Calculations on a slab cut parallel to the (110) plane of Al$_{2}$SbBi (about 9 Å thick) with HLE17 yield an electron affinity of 4.46 eV.
Calculations on a (001)-oriented surface of Na$_{3}$Ca$_{2}$TaO$_{6}$ in Fddd, no. 70 (9.8 Å film) with r²SCAN+rVV10 yield a surface electron affinity of 0.85 eV.
Calculations on a (010)-oriented surface of FeSbSe in P2$_{1}$/c, no. 14 (6.0 Å film) with WC yield a surface electron affinity of 4.52 eV.
Calculations on the (10-10) surface of BaGeF6 in R-3 (ending in F over F and F, from the bulk band edges) with r2SCAN yield a surface electron affinity of 2.54 eV.
With PBEsol, we obtain for a (100)-oriented surface of BaMg$_{2}$O$_{3}$ in Immm, no. 71 (5.3 Å film) a surface electron affinity of 2.12 eV.
With PBEsol, we obtain for the (001) face of ordered In0.5Ga0.5AlO3 in C2/c (film 10.4 angstroms in thickness) a surface electron affinity of 5.34 eV.
Calculations on the (010) surface of Mg5SSe4 in Immm (5.4 Å film) with HSE06 yield a surface electron affinity of 2.65 eV.
Calculations on a (103)-oriented surface of AgCuCdSiTe$_{4}$ in I-4, no. 82 (Te-terminated, with Si beneath, from the bulk band edges) with HSE06 yield a surface electron affinity of 4.14 eV.
With r2SCAN, we obtain for the (110) surface of Bi3CuO6 in P2/m (ending in O over O and BiO, from the bulk band edges) a surface electron affinity of 4.98 eV.
Calculations on a (01-12)-oriented surface of Rb$_{2}$Pb(SeO$_{4}$)$_{2}$ in R-3m, no. 166 (O-terminated, with Rb beneath, from the bulk band edges) with HSE06 yield a surface electron affinity of 1.86 eV.
Calculations on a (101)-oriented surface of C$_{4}$H$_{12}$N$_{2}$O$_{6}$V$_{2}$ in P2$_{1}$/c, no. 14 (terminated by half a plane of O$_{2}$H$_{2}$, with H (out of VCNH), H (out of COH$_{3}$), COH$_{2}$ (out of COH$_{3}$), VCN (out of VCNH), half a plane of O$_{2}$H$_{2}$ and O$_{2}$H$_{2}$ beneath, from the bulk band edges) with r²SCAN+U+rVV10 yield a surface electron affinity of 3.43 eV.
Calculations on the (110) surface of Cs2KTbCl6 in Fm-3m (ending in 2 Cl over Cs2KTbCl2, from the bulk band edges) with r²SCAN+rVV10 (remark: 4f levels left out) yield a surface electron affinity of 1.52 eV.
Calculations on a (010)-oriented surface of MgCu$_{2}$SiSSe$_{3}$ in Cm, no. 8 (7.9 Å film) with HSE12 yield a surface electron affinity of 3.51 eV.
Calculations on the (110) surface of SnP2N4 in Cmm2 (ending in half a plane of Sn2N4 over 2 N, from the bulk band edges) with HSE06 yield a surface electron affinity of 2.99 eV.
With HSE06, we obtain for a (10-1)-oriented surface of Sn$_{5}$Se$_{4}$ in P2$_{1}$/c, no. 14 (Se-terminated, with Sn and Sn beneath, from the bulk band edges) a surface electron affinity of 4.88 eV.
With r2SCAN, we obtain for a (010)-oriented surface of CaBiVO$_{5}$ in Pbca, no. 61 (O-terminated, with Ca beneath, from the bulk band edges) a surface electron affinity of 2.73 eV.